{"formula": "Cu₄Au₄In", "sg": "I4/m", "xc": "r²SCAN", "average volume per atom [Å³ per atom]": 16}